{"formula": "Ir8Rh", "case": "(100)-oriented slab, about 8 Å thick ({110} on the underlying cubic axes), with Co for the outermost Ir", "xc": "PBEsol+DMFT", "γel [mJ/(mol K²)]": 91.35}
{"formula": "monoclinic Ru2Hf2C3", "sg": "C2/m, no. 12", "case": "+2.25% uniaxial strain along [001]", "xc": "PBEsol+DMFT", "γel [mJ/(mol K²)]": 10.017}
{"formula": "orthorhombic Ti2Ag", "sg": "Cmcm, no. 63", "xc": "PBEsol+DMFT", "γel [mJ/(mol K²)]": 16.161}
{"formula": "Co3CuSe4S4", "sg": "C2/m", "xc": "PBEsol+DMFT", "γel [mJ/(mol K²)]": 10.58}
{"formula": "tetragonal CoPtNi2Al4", "sg": "P4mm, no. 99", "case": "(110) surface, 4.1 Å film", "xc": "PBEsol+DMFT", "γel [mJ/(mol K²)]": 52.888}
{"formula": "tetragonal Nb3Mo2Ru", "sg": "P4/mmm, no. 123", "case": "on the lattice of V3Mo2Ru", "xc": "PBEsol+DMFT", "γel [mJ/(mol K²)]": 8.316}
{"formula": "tetragonal TaNbPd", "sg": "P4/nmm, no. 129", "xc": "PBEsol+DMFT", "γel [mJ/(mol K²)]": 5.487}
{"formula": "trigonal Ti6Pb2O", "sg": "P-3m1, no. 164", "xc": "PBEsol+DMFT", "γel [mJ/(mol K²)]": 31.320}